First-principles data

With r²SCAN and r²SCAN+rVV10, we obtain for Ba2OTe (P4/nmm) an ε_inf of 4.88, an ionic part of the relative permittivity of 10.0, a n of 2.21, a birefringence magnitude of 0.074, a reflectance in the transparent region below the gap of 0.142 and an electronic dipole polarizability of 17.1 Å³ per formula unit.
With DFT (r2SCAN), we obtain for HfTiBS (R3m, No. 160) a density of electronic states g(E) within roughly 0.2 eV on either side of the Fermi level of 0.422 states/eV per atom, an average electron speed at the Fermi level of 4.006 10⁵ m/s, a directionally averaged bare plasma frequency of 3.681 eV, an ab-plane unscreened plasma frequency of 4.289 eV, a c-axis Drude plasma frequency of 1.966 eV and an orientation-averaged ρλ product of 15.70 10⁻¹⁶ Ω m².
With vdW-DF-cx, we obtain for Ti2PtAl3 (P3m1, No. 156) a density of electronic states g(E) within roughly 0.2 eV on either side of the Fermi level of 0.621 states/eV per atom.
Calculations on CuGeAsS (R3m, No. 160) with r²SCAN + spin-orbit coupling (remark: The undoped crystal's own electrons and holes change the coefficient by 10 μV/K or more up to 10²⁰ per cm³ at 300 K, up to 10²⁰ at 600 K and up to 10²¹ at 900 K, and the second set's often at heavier doping and lower temperature too. Those values, of which some even have their sign reversed, hang on the overlap, and on giving electrons and holes the same relaxation time. r2SCAN can close a real gap. HSE06 gives these bands a gap of 0.40 eV) yield a 300 K thermoelectric power (TEP) without doping of -70 μV/K, a 600 K thermoelectric power (TEP) without doping of -76 μV/K and a 900 K thermoelectric power (TEP) without doping of -81 μV/K.
Calculations on Ni2Cu5Zn2 (Cm, No. 8) with DFT (r2SCAN) yield a Bader partial charge averaged over Ni sites of -0.15 e, a Bader partial charge averaged over Cu sites of -0.04 e and a Bader partial charge averaged over Zn sites of 0.26 e.
Calculations on C7H5NO5 (P-1, No. 2) (ε_biax = +1.6% in the (100) plane) with rVV10 yield a hole effective mass (harmonic mean over directions) of 2.641 mₑ, an energy difference ΔE with respect to the unstrained lattice of 0.306 meV atom⁻¹ and a mean in-plane stress (negative in compression) of 0.294 GPa.
With r²SCAN+rVV10, we obtain for La0.7Al0.15Zr0.1Hf0.05O1.57 glass (remark: a learned potential made the glass) a constant-volume specific heat (harmonic approximation, 100 K) of 0.174 J/g·K, a constant-volume specific heat (harmonic approximation, 150 K) of 0.248 J/g·K, a constant-volume specific heat (harmonic approximation, 200 K) of 0.300 J/g·K, a constant-volume specific heat (harmonic approximation, 250 K) of 0.336 J/g·K, a constant-volume specific heat (harmonic approximation, 300 K) of 0.361 J/g·K and a constant-volume specific heat (harmonic approximation, 400 K) of 0.391 J/g·K.
Calculations on Sr3Si2P4 (C2/c, No. 15) with r²SCAN+rVV10 yield an atomic volume of 25 Å³ per atom.
Calculations on BaSrCaRuO6 (I-4, No. 82) with hybrid DFT (HSE06) (remark: doubtful) yield a theoretical bandgap energy of 0.6 eV.
With PBEsol+DMFT, we obtain for RuRhCo6 (Pmm2, No. 25) a maximum dynamically screened moment of a d shell in the paramagnetic state of 0.783 μ_B, a max. instantaneous d moment of 1.633 μ_B and an effective mass enhancement of 2.003.
Calculations on CoPdAs (P4/nmm, No. 129) with DFT (r2SCAN) yield a density of electronic states g(E) within roughly 0.2 eV on either side of the Fermi level of 0.210 states/eV per atom.
With r²SCAN+SOC, we obtain for FrLi3S2 (P-3m1, No. 164) an average electron effective mass of 0.41 mₑ.
With r²SCAN+rVV10, we obtain for CdAs2 (Pna21, No. 33) (at 300 kelvin) a lattice contribution to the thermal conductivity of 4.5 W/(m·K), a lattice thermal conductivity without isotope scattering of 4.5 W/(m·K), a lattice thermal conductivity at a grain size of 100 nm of 1.9 W/(m·K), a thermal diffusivity due to phonons of 3.1 mm²/s, an isochoric heat capacity per unit volume of 1.45 MJ/(m³ K) and a specific-heat-weighted anharmonic phonon linewidth in percent of frequency of 1.5.
When NiTiO3 (R-3) is measured, the density is 5.097 g/cm³. Calculations on ilmenite NiTiO3 (R-3) with DFT (r2SCAN) yield a density of 5.13 g/cm3, an energy above the convex hull of competing phases of -7 meV atom⁻¹ and an E_coh of 6.05 eV atom⁻¹.
With r²SCAN+rVV10 with HSE06 band edges, we obtain for Mg2Ga2SeS4 (P-3m1, No. 164) a p-type limit of EF − EV of 0.09 eV and an n-type doping limit (E_CBM − EF) of 0.35 eV.
With RPA@r²SCAN, we obtain for MoPtSi (Cmmm) a formation energy per atom of -0.2 eV atom⁻¹.
With r²SCAN + spin-orbit coupling, we obtain for conduction electrons in SrGaAs (Pnma, No. 62) (remark: The undoped crystal's own electrons and holes change the coefficient by 10 μV/K or more up to 10²⁰ per cm³ at 300 K, up to 10²⁰ at 600 K and up to 10²⁰ at 900 K, and the second set's often at heavier doping and lower temperature too. Those values, of which some even have their sign reversed, hang on the overlap, and on giving electrons and holes the same relaxation time. r2SCAN can close a real gap. HSE06 gives these bands no gap) a S at carrier concentration 1e+18 cm⁻³ and T = 900 K of 6 μV/K, a S at carrier concentration 1e+19 cm⁻³ and T = 900 K of 3 μV/K, a S at carrier concentration 1e+20 cm⁻³ and T = 900 K of -28 μV/K and a S at carrier concentration 1e+21 cm⁻³ and T = 900 K of -90 μV/K.
With DFT (LDA), we obtain for Heusler TiCu2In a formation energy per atom of -0.1 eV atom⁻¹.
Calculations on the gallium nitride–a-P2O5 interface with dielectric-dependent PBE0 (remark: a learned potential made the glass) yield a theoretical insulator band gap of 8.91 eV.
Calculations on Mn2Pt5Zn (Pbam, No. 55) with DFT (r2SCAN) yield a Bader partial charge averaged over Mn sites of 1.08 e, a Bader partial charge averaged over Pt sites of -0.55 e and a Bader partial charge averaged over Zn sites of 0.60 e.
With DFT (r2SCAN), we obtain for rhombohedral Zn3B7O13Cl boracite (remark: signs depend on the cell's orientation) a bare electronic contribution to r33 of -0.19 pm/V, a bare electronic contribution to r22 of 0.34 pm/V, a bare electronic contribution to r13 of -0.10 pm/V and a bare electronic contribution to r51 of -0.11 pm/V.
With DFT (r2SCAN), we obtain for Y2MgCu2 (C2/c) a plasma frequency of 3.26 eV, a r.m.s. Fermi speed of 3.45 ×10⁵ m/s, a product of resistivity and mean free path of 17.2 ×10⁻¹⁶ Ω m², a lowest Drude plasma frequency of 2.89 eV, an ωp,max of 3.79 eV and a resistivity–mean free path product along the best axis of 13.9 ×10⁻¹⁶ Ω m².
With r²SCAN with HSE06 band edges, we obtain for an Al antisite on the S site (AlS) in BaAl4S7 (Pmn21, No. 31) (Wyckoff position 4b at (0.25, 0.17, 0.03)) (remark: further charges may be stable) an E_ZPL (hole capture, initial charge 0) of 2.44 eV, a Franck-Condon shift dFC for capture of a hole by a center of charge 0 of 1.05 eV, a PL peak position for radiative hole capture by the 0 charge state of 1.40 eV and an emission linewidth at room temperature for hole capture by the 0 charge state of 0.58 eV.
With r²SCAN+DMFT at 600 K with a fixed double counting, paramagnetic, we obtain for Co3Pd4Be5 (P4/mmm, No. 123) (double counting: fixed, bands: r2scan, kelvin: 600) a paramagnetic DMFT band gap of 0.0 eV and a largest long-lived local moment along one axis in paramagnetic DMFT of 1.01 μ_B.
In experiments on Ca2Sb2S5 (P21/c), the density is 3.52 g/cm³ (X-ray density, X-ray diffraction). With r²SCAN+rVV10, we obtain for Ca2Sb2S5 (P21/c, No. 14) a ΔE_hull of 1 meV atom⁻¹, an E_coh of 4.10 eV atom⁻¹, a density of 3.56 g/cm3 and a formation energy per atom including spin-orbit coupling of -1.276 eV atom⁻¹.
With r²SCAN + spin-orbit coupling, we obtain for conduction electrons in Ge3Te2Se (Pmmn, No. 59) (remark: The undoped crystal's own electrons and holes change the coefficient by 10 μV/K or more up to 10¹⁸ per cm³ at 300 K, up to 10¹⁹ at 600 K and up to 10²⁰ at 900 K, and the second set's often at heavier doping and lower temperature too. Those values, of which some even have their sign reversed, hang on the gap, and on giving electrons and holes the same relaxation time. r2SCAN usually makes a gap too narrow. HSE06 gives these bands a gap of 0.44 eV) a S at carrier concentration 1e+20 cm⁻³ and T = 900 K of -280 μV/K and a S at carrier concentration 1e+21 cm⁻³ and T = 900 K of -168 μV/K.
Calculations on Tl2H2Te (R-3m, No. 166) with r²SCAN+rVV10 yield a Bader partial charge averaged over Tl sites of 0.42 e, a Bader partial charge averaged over H sites of -0.02 e and a Bader partial charge averaged over Te sites of -0.79 e.
With DFT (r2SCAN), we obtain for GeS2 (Cmmm, No. 65) a high-frequency dielectric constant ε∞ (r2SCAN) of 4.87.
Calculations on Ag2CoTi2S6 (C2/m, No. 12) with DFT (r2SCAN) yield an electron mass in a direction 7° away from the perpendicular to the b–c plane of 0.82 mₑ, an electron effective mass along the b axis of 2.6 mₑ and a me* at 7° from c of 2.9 mₑ.
With r²SCAN+rVV10, we obtain for Rb3La3NpSe8 (R-3m) a main component Vzz of the EFG tensor at Rb of -3.99 ×10²¹ V/m², an electric field gradient asymmetry η at the rubidium nucleus of 0.19, a Rb NQCC (absolute value) of 12.9 MHz, a highest zero-field quadrupole resonance frequency of the Rb nuclei of 6.47 MHz, a main component Vzz of the EFG tensor at La of 5.90 ×10²¹ V/m² and an electric field gradient asymmetry η at the lanthanum nucleus of 0.28.
Calculations on the cubic calcium(111)/hexagonal ruthenium(0001) interface, coincidence cell 3 with r²SCAN+rVV10 yield a W_sep of 2.54 J m-2, a shortest nearest-neighbour distance across the interface of 2.70 Å and a contact potential Vc of -2.25 eV.
Calculations on Rh5PtGa4 (P4/mmm, No. 123) with DFT (r2SCAN) yield a volume-normalized absorption cross section of a small nanosphere in water (400–700 nm) of 16 μm²/μm³ and a volume-normalized absorption cross section of a small nanosphere in water (700–1350 nm) of 5.6 μm²/μm³.